Simulation summary

Compound	Symmetry	Method	Width of hyperbolic range [eV]	Mean interband ε2 from 800 to 2500 nm
Ti4C2S	No. 63	r²SCAN	0.00	40